- Sr2SnO4 (P42/ncm, tetragonal), barium dopant on a strontium site (Ba_Sr), 1 in every 8 substituted: PBEsol substitution energy 0.23 eV
- Sr2MgAu4Zn3 (P-4m2, tetragonal): r2SCAN Mg NQCC (absolute value) 1.10 MHz, Mg NQR frequency ν_NQR (highest line) 0.330 MHz
- Zr6IrPd (I4/mmm, tetragonal): r2SCAN bulk modulus 122 GPa
- FrEuW2O8 (C2/c, monoclinic): r2SCAN+U electron effective mass 12.00 m_e